DFT results

[DFT (r2SCAN)] Mn2SrAsP [I4mm]: energy above hull = 6 meV/atom, cohesive energy = 3.86 eV/atom, density = 4.85 g/cm³
[DFT (r2SCAN)] RhCa2SrO5 [Immm]: energy above hull = 39 meV/atom, cohesive energy = 5.29 eV/atom, density = 4.87 g/cm³
[r²SCAN+U+rVV10] FeCl3 [P312]: energy above hull = 0.0 meV/atom, density = 2.91 g/cm³ [expt.: FeCl3 (R-3): density 2.898 g/cm³ (298 K)]
[r²SCAN+rVV10] HgZn2Se3 [Cc]: energy above hull = 15 meV/atom, cohesive energy = 2.66 eV/atom, density = 6.45 g/cm³, formation energy with spin-orbit coupling = -0.626 eV/atom
[DFT (r2SCAN)] PuAuO5 [P-1]: energy above hull = 184 meV/atom, cohesive energy = 4.39 eV/atom, density = 8.44 g/cm³, formation energy with spin-orbit coupling = -1.513 eV/atom
[r²SCAN+U] Co3Ni3Li4O12 [P-1]: energy above hull = 63 meV/atom, density = 4.81 g/cm³
[DFT (r2SCAN)] KNaTeO4 [P21/m]: energy above hull = 103 meV/atom, cohesive energy = 3.68 eV/atom, density = 3.29 g/cm³, formation energy with spin-orbit coupling = -1.447 eV/atom
[DFT (r2SCAN)] ZrNaKF6 [P-31c]: energy above hull = 39 meV/atom, cohesive energy = 5.06 eV/atom, density = 2.81 g/cm³